According to r²SCAN, ScRuPdIn intermetallic [#216] has an absorption cross section per particle volume (C_abs/V) for a small sphere immersed in water, 400 to 700 nm of 15 μm²/μm³ and an absorption cross section per particle volume (C_abs/V) for a small sphere immersed in water, 700 to 1350 nm of 6.0 μm²/μm³.
According to r²SCAN, MoPt12In3 intermetallic [#123] has an absolute local spin moment on Mo including SOC of 0.58 μ_B and a total spin moment M_spin with spin–orbit coupling (SOC) of 0.59 μB per formula unit.
At the r2SCAN with HSE06 band edges level, F on the O site (F_O) in calcium gallium oxide Ca5Ga6O14 [#36] (8b site (0.16, 0.15, 0.91)) shows a full width at half maximum of the emission band at room temperature for hole capture at charge 0 of 0.86 eV.
According to r²SCAN, Co4NiIr3 intermetallic [#12] has a plasma energy of 5.11 eV, a vF,rms of 3.83 ×10⁵ m/s, a resistivity–mean free path product (ρλ) of 8.64 ×10⁻¹⁶ Ω m², a lowest free-carrier plasma energy of 4.70 eV, a largest principal value of ωp of 5.76 eV and a ρ0λ along the best axis of 6.88 ×10⁻¹⁶ Ω m².